First-principles data

Within HSE06+D3, Tl2O (#164) is found to have a magnetization M of 0.00 Bohr magnetons per atom.
Within DFT-r2SCAN, Sc4SbSeBr4 (P2/m) is found to have a formation enthalpy of -1.66 eV atom⁻¹.
Ni2FeGe (P21/m) was studied in DFT-r2SCAN, where its 3d-projected electron count per Ni site in the occupied bands equals 8.9, its normalized first moment of the occupied Ni 3d projected density of states about E_F equals -2.15 eV, its 3d-projected electron count per Fe site in the occupied bands equals 6.7, its normalized first moment of the occupied Fe 3d projected density of states about E_F equals -3.06 eV, its 4s-projected electron count per Ge site in the occupied bands equals 1.5 and its normalized first moment of the occupied Ge 4s projected density of states about E_F equals -10.12 eV.
Within DFT-r2SCAN, Sc2Pt4InGe (#38) is found to have a scandium 3d density of states at the Fermi energy per eV per scandium atom of 0.40, a platinum 5d density of states at the Fermi energy per eV per platinum atom of 0.17, an indium 5s density of states at the Fermi energy per eV per indium atom of 0.038, an indium 5p density of states at the Fermi energy per eV per indium atom of 0.41, a germanium 4s density of states at the Fermi energy per eV per germanium atom of 0.032 and a germanium 4p density of states at the Fermi energy per eV per germanium atom of 0.28.
Within r2SCAN+rVV10, CaGe3Cl8 (#8) is found to have a minimum germanium–chlorine bond distance d_min of 2.26 Å and a minimum calcium–chlorine bond distance d_min of 2.68 Å.
Within DFT-r2SCAN, Y3ScSe4 (#65) is found to have a λ at the reflectance dip of 400 nm and a reflectance at the dip of 5 %.
CsRb2OsO4 (I-4m2) was studied in DFT-r2SCAN, where its mean net atomic charge of Cs from Bader analysis equals 0.85 e, its mean net atomic charge of Rb from Bader analysis equals 0.86 e, its mean net atomic charge of Os from Bader analysis equals 1.84 e and its mean net atomic charge of O from Bader analysis equals -1.10 e.
Within DFT-r2SCAN, CsH2AsO4 (#43) is found to have a bandgap pressure coefficient α_P of 103 meV/GPa, a calculated hydrostatic deformation potential of the gap (dE_g/dlnV) of -2.41 eV, a calculated logarithmic volume derivative of the minimum direct bandgap of -2.41 eV and a bulk modulus of 23.4 GPa.